Simulation summary

We ran DFT (LDA) on Ca$_3$Pt (space group Cmcm) and found that its magnetic moment is 0.00 μB/formula unit.
We ran DFT (r2SCAN) on Pd2Pt3Al2 (space group Ibam) and found that its magnetic moment is 0.00 μB/formula unit.
We ran GAM on PuSi (space group Pnma) and found that its magnetic moment is 6.09 μB/formula unit.
When NSc$_3$Zr (space group R$\bar{3}$m) is calculated with DFT (r2SCAN) (remark: the magnetic order is undecided), the magnetic moment is 0.00 μB/formula unit.
When AgCuLa$_2$O$_{16}$W$_4$ (space group P1) is calculated with hybrid DFT (HSE06), the magnetic moment is 0.00 μB/formula unit.
We ran rev-vdW-DF2 on MoS$_6$SnV (space group P3m1) (remark: another spin order may be lower) and found that its magnetic moment is 1.04 μB/formula unit.
We ran r²SCAN+D4 on Ga2Se5 (space group P-1) and found that its magnetic moment is 0.00 μB/formula unit.
When AlFe$_3$Ge (space group R$\bar{3}$m) is calculated with DFT (r2SCAN), the magnetic moment is 0.00 μB/formula unit.